{"formula": "HfPu2Tl3S6", "sg": "C2/m", "xc": "r²SCAN+rVV10", "states at the Fermi level per eV per atom of its element (Tl 6s)": 0.003, "states at the Fermi level per eV per atom of its element (Tl 6p)": 0.075, "states at the Fermi level per eV per atom of its element (Pu 6d)": 0.21, "states at the Fermi level per eV per atom of its element (Pu 5f)": 2.24, "states at the Fermi level per eV per atom of its element (Hf 5d)": 0.52, "states at the Fermi level per eV per atom of its element (S 3p)": 0.037}
{"formula": "Ir3VHf4", "sg": "I4/mmm", "xc": "DFT (r2SCAN)", "log moment slope with log volume": 3.63, "hydrostatic bulk modulus [GPa]": 186}
{"formula": "C11H10Cl2N2O9", "sg": "P21212", "xc": "r²SCAN+rVV10", "energy above hull [meV/atom]": 678, "cohesive energy [eV/atom]": 4.45, "density [g/cm³]": 1.87}
{"formula": "VKRb2I6", "sg": "R-3", "xc": "r²SCAN+U+rVV10", "electrons per atom (filled shells, I 5p)": 5.5, "band centre from the valence band top (filled shells, I 5p) [eV]": -1.23}
{"formula": "Ag2Ba2AsP", "sg": "P-6m2", "case": "300 K", "xc": "r²SCAN+rVV10", "cubic forces at classical thermal displacements percent of harmonic": 21, "four phonon percent of heat carrying phonons scattering": 11, "tunnelling percent of conductivity": 3}
{"formula": "BaSr7Sn16", "sg": "Pm", "xc": "PET-OMat-S (machine-learned potential)", "lowest optical phonon at the zone centre (negative if imaginary) [cm⁻¹]": 19.29}
{"formula": "IrKO2", "sg": "P-3m1", "xc": "GAM", "lowest optical phonon at the zone centre (negative if imaginary) [cm⁻¹]": 68.92}
{"formula": "NiZr", "sg": "Pnma", "xc": "DFT (r2SCAN)", "states at the Fermi level per eV per atom of its element (Zr 4d)": 0.73, "states at the Fermi level per eV per atom of its element (Ni 3d)": 0.23}
{"formula": "GaLa3O6", "sg": "Cmc21", "case": "Cl dopant on an O site (ClO), at (0, 0.45, 0.7), Wyckoff 4a", "xc": "r²SCAN with HSE06 band edges", "zero phonon line (hole capture at charge -1) [eV]": 3.99, "relaxation energy (hole capture at charge -1) [eV]": 1.54, "mean phonon energy (hole capture at charge -1) [meV]": 48, "lower bound on the Huang Rhys factor (hole capture at charge -1)": 32.1, "classical barrier to nonradiative capture (hole capture at charge -1) [eV]": 0.98, "emission peak if radiative (hole capture at charge -1) [eV]": 2.45}
{"formula": "Cs2PoCl6", "sg": "Fm-3m", "xc": "r²SCAN+rVV10", "electrons per atom (filled shells, Cs 5p)": 6.0, "band centre from the valence band top (filled shells, Cs 5p) [eV]": -6.20, "electrons per atom (filled shells, Po 6p)": 2.5, "electrons per atom (filled shells, Cl 3p)": 5.5, "band centre from the valence band top (filled shells, Cl 3p) [eV]": -1.49}
{"formula": "Ru3Mg2O8", "sg": "C2/m", "xc": "hybrid DFT (HSE06)", "theoretical band gap [eV]": 1.1}
{"formula": "Cs2TiBr4", "sg": "I4/mmm", "xc": "r²SCAN+U+rVV10", "energy above hull [meV/atom]": 17, "density [g/cm³]": 4.09}
{"formula": "NbYO4", "sg": "Cmcm", "xc": "vdW-DF-C09", "remark": "doubtful: it includes the strain energy of another functional's geometry", "formation energy [eV per atom]": -3.3}
{"formula": "TlLi3", "sg": "Fm-3m", "case": "ε_biax = +1% in the (111) plane", "xc": "DFT-PBEsol", "density of states within about 0.2 eV of the Fermi level [states/eV per atom]": 0.387, "mean Fermi velocity [10⁵ m/s]": 8.513, "energy relative to the unstrained cell [meV/atom]": 0.706, "mean in-plane stress, positive in tension [GPa]": 0.622}
{"formula": "X2-Sc2SiO5", "xc": "r²SCANh", "electronic permittivity": 3.46, "lowest optical vibration at Γ [cm⁻¹]": 118, "highest vibration at Γ, with the longitudinal shift [cm⁻¹]": 1066}
{"formula": "Ag2TbGdS4", "sg": "Cmm2", "xc": "DFT (r2SCAN)", "nearest neighbours (Ag–S) [Å]": 2.60, "nearest neighbours (Tb–S) [Å]": 2.76, "nearest neighbours (Gd–S) [Å]": 2.78}